DFT (r2SCAN) run on Hf2TiSb (P4/mmm) finished: free-carrier plasma energy in the c direction = 4.362 eV, ρ × λ (directional average) = 16.49 10⁻¹⁶ Ω m², basal-plane resistivity scaling figure of merit (ρ_0λ) = 19.89 10⁻¹⁶ Ω m², ρ × λ parallel to the c axis = 12.29 10⁻¹⁶ Ω m²